According to r²SCAN, tetragonal Zn5Mo4 (space group No. 139) has an E_above_hull of 99 meV per atom, a cohesive energy of 3.28 eV/atom, a Fermi-level density of states of 0.26 per eV per atom, a γ_bare of 5.49 mJ/(mol K²) and a theoretical density of 8.96 g/cm³.